DFT results

Compound  Symmetry  Functional  Result
Pb₂SSe  Imma  PBEsol  conventional cell volume 864.0 Å³; number of formula units Z 8
intermetallic Y₃Ga₅  Cmcm  PBE  unit-cell volume 684.8 Å³; number of atoms in the cell 32
HfZr₃O₈ (hafnium zirconium oxide)  P-4m2  PBEsol  volume of the conventional unit cell 132.5 Å³; number of formula units Z 1; volume per atom 11.04 Å³
Ca2Pd5PtAl4  Cmmm  SevenNet-0 (machine-learned potential)  unit-cell volume 433.9 Å³; number of atoms in the cell 24
Na₂NbCl₂Br₄  C2/m  SevenNet-0 (machine-learned potential)  conventional cell volume (18 atoms) 567.6 Å³
intermetallic Ti₈NiAu₃  P4/mmm  r2SCAN  unit cell volume 196.2 Å³; number of atoms in the cell 12; volume per atom 16.35 Å³
Ba2N  R-3m  r²SCAN+rVV10  unit-cell volume (hexagonal axes) 312.2 Å³; number of formula units Z 3; volume per atom 34.69 Å³
CoAuBi3  P21/m  HSE06  unit cell volume (10 atoms) 244.6 Å³; volume per atom 24.46 Å³
ZnPuF5  C2/c  r2SCAN  unit cell volume (Z = 4) 440.7 Å³
GaSbO4  I41md  r2SCAN  unit cell volume 258.0 Å³; number of formula units Z 4; volume per atom 10.75 Å³
Ru6Zn4SiGe  C2/m  SevenNet-l3i5 (machine-learned potential)  unit-cell volume 333.4 Å³; number of atoms in the cell 24
CuAlTeSe  Cc  r2SCAN  volume of the conventional unit cell (Z = 4) 390.1 Å³
Sr₃LaTiNb₃O₁₂  R-3m  r2SCAN  unit cell volume (hexagonal axes, 60 atoms) 775.8 Å³; volume per atom 12.93 Å³
intermetallic WFeIr₆  P4/mmm  r2SCAN  cell volume (Z = 1) 113.3 Å³
TlSe-type TlInS₂  -  r²SCAN+rVV10  volume of the unit cell (16 atoms) 404.8 Å³
Sn2SSe3  P-3m1  rVV10  unit cell volume 314.4 Å³; number of atoms in the cell 12; volume per atom 26.20 Å³
beta-Ga₂O₃  C2/m  r²SCAN+rVV10  unit cell volume (Z = 4) 208.4 Å³; volume per atom 10.42 Å³
In4Ga2NSb5  P3m1  PET-OMat-S (machine-learned potential)  cell volume V (12 atoms) 371.4 Å³
Ta₃Mo₂C₅ (tantalum molybdenum carbide)  Immm  revPBE  unit-cell volume (20 atoms) 220.2 Å³; volume per atom 11.01 Å³
intermetallic AuSn₂  Fm-3m  CHGNet 0.3.0 (machine-learned potential)  unit cell volume (Z = 4) 316.6 Å³; volume per atom 26.39 Å³
LaPtSbO₆  P-31c  BEEF-vdW  volume of the unit cell 259.5 Å³; number of formula units Z 2
ordered Ge₀.₁₂₅Si₀.₈₇₅C  Pm  r2SCAN  volume of the conventional unit cell (16 atoms) 168.5 Å³
In₂Al₂As₃N  Amm2  LDA  volume of the conventional unit cell 337.8 Å³; number of atoms in the cell 16; volume per atom 21.11 Å³
KMnSb (potassium manganese antimonide)  Cmcm  r²SCAN+rVV10  unit cell volume 340.3 Å³; number of atoms in the cell 12
Ca₃C₃Br₂  Cmcm  r2SCAN  volume of the conventional unit cell 637.8 Å³; number of atoms in the cell 32
BaSrAl₄S₈ (barium strontium aluminum sulfide)  C222  PBEsol  volume of the unit cell 671.2 Å³; number of atoms in the cell 28
Li₂ZrN₂ (lithium zirconium nitride)  P-3m1  r2SCAN  unit cell volume 50.55 Å³; number of atoms in the cell 5; volume per atom 10.11 Å³
SnCdSSe  P4/mmm  LDA  unit cell volume 89.93 Å³; number of atoms in the cell 4
double perovskite La₂MgSnO₆  -  r2SCAN  conventional cell volume (Z = 2) 259.6 Å³; volume per atom 12.98 Å³
intermetallic Sr₂PdPtSn₆  Amm2  r2SCAN  unit cell volume (Z = 2) 526.2 Å³
intermetallic CrPt₅  P4/mmm  MACE-MPA-0 (machine-learned potential)  volume of the conventional unit cell 90.80 Å³; number of formula units Z 1
SrNb₂Se₄ (strontium niobium selenide)  Cmm2  r²SCAN+rVV10  volume of the unit cell 665.8 Å³; number of formula units Z 4; volume per atom 23.78 Å³